DFT results

ordered MgSe$_{0.8}$Te$_{0.2}$ (R3m) / SevenNet-0 (machine-learned potential) / cell volume V (hexagonal axes): 848.3 Å³ / number of atoms in the cell: 30 / volume per atom: 28.28 Å³
LuNiGa (P-6m2) / MACE-MPA-0 (machine-learned potential) / cell volume V: 53.80 Å³ / number of formula units Z: 1 / volume per atom: 17.93 Å³
Ca (Im-3m) / PBE+D3 / cell volume V (2 atoms): 88.43 Å³
Ga$_4$NP$_3$ (Amm2) / DFT (LDA) / cell volume V: 277.1 Å³ / number of formula units Z: 2
TiMo4Ga2 (Pmm2) / DFT-r2SCAN / cell volume V: 1059 Å³ / number of formula units Z: 10 / volume per atom: 15.13 Å³
Ir$_2$HgGa (Pm-3m) / DFT-PBEsol / cell volume V (16 atoms): 245.5 Å³ / volume per atom: 15.34 Å³
SiGe3 (R3m) / DFT-PBEsol / cell volume V (hexagonal axes, 12 atoms): 266.2 Å³
C (Fd-3m) / SCAN / cell volume V: 44.81 Å³ / number of atoms in the cell: 8
NiAs-type PtBi (P63/mmc) / DFT-PBEsol / cell volume V (Z = 2): 90.45 Å³
Cs4KCuO2Se (P4/mmm) / DFT-r2SCAN / cell volume V: 311.7 Å³ / number of formula units Z: 1
Ru$_3$As$_2$ (P-3m1) / DFT-r2SCAN / cell volume V (Z = 1): 76.57 Å³ / volume per atom: 15.31 Å³
NbCoZn$_2$ (F-43m) / DFT-r2SCAN / cell volume V (Z = 4): 218.2 Å³
Y$_2$HfIn$_2$ (Immm) / DFT-PBEsol / cell volume V: 260.6 Å³ / number of formula units Z: 2
ordered BeGe$_{0.5}$Si$_{0.5}$Bi$_2$ (I-4) / DFT-r2SCAN / cell volume V (16 atoms): 442.4 Å³
V$_4$MoC$_4$ (I4/m) / HSEsol+SOC / cell volume V (18 atoms): 172.7 Å³ / volume per atom: 9.592 Å³
SrPd$_2$P$_2$ (I4/mmm) / SOGGA / cell volume V (Z = 2): 169.1 Å³
Rh$_3$Ga (P6$_3$/mmc) / DFT-r2SCAN / cell volume V: 110.2 Å³ / number of formula units Z: 2
Co$_2$Ni$_2$SiGe$_3$ (Pm) / DFT-PBEsol / cell volume V: 101.0 Å³ / number of formula units Z: 1
MnRhPtAl (F-43m) / DFT-r2SCAN / cell volume V: 225.5 Å³ / number of formula units Z: 4
Ag$_2$ZnBr$_2$Cl$_2$ (Pmn2$_1$) / r2SCAN+rVV10 / cell volume V (14 atoms): 363.3 Å³ / volume per atom: 25.95 Å³
CaMg$_2$Bi$_2$ (P-3m1) / DFT-PBE / cell volume V: 155.0 Å³ / number of formula units Z: 1
PdNi$_3$GeSi$_3$ (Pm) / DFT-PBE / cell volume V: 106.8 Å³ / number of formula units Z: 1
SrHg$_2$As$_2$ (P-3m1) / DFT-PBEsol / cell volume V (Z = 1): 127.4 Å³
NaLi2BO3 (Pmmn) / DFT-r2SCAN / cell volume V (Z = 2): 132.4 Å³
NbPt (Pmma) / PET-OMAD-S (machine-learned potential) / cell volume V: 63.64 Å³ / number of formula units Z: 2
SnSi2Ge3 (P3m1) / GFN1-xTB (tight binding) / cell volume V: 147.6 Å³ / number of formula units Z: 1
CdZn$_3$Se$_2$Te$_2$ (Cm) / PET-MAD-S 1.6+D3(BJ) (machine-learned potential) / cell volume V: 425.8 Å³ / number of formula units Z: 2
Ir$_4$Ag$_3$ (I4/mmm) / DFT-PBEsol / cell volume V (14 atoms): 212.5 Å³
W$_6$PtAg (Pm-3) / r2SCAN+rVV10 / cell volume V: 124.6 Å³ / number of atoms in the cell: 8
In2SbP (P-4m2) / MACE-MPA-0+D3(BJ) (machine-learned potential) / cell volume V: 120.4 Å³ / number of formula units Z: 1
W$_3$MoS$_7$Se (P3m1) / GFN1-xTB (tight binding) / cell volume V: 207.6 Å³ / number of formula units Z: 1
ZnFe$_7$Si$_4$O$_{16}$ (Cm) / r2SCAN+U / cell volume V (Z = 4): 1233 Å³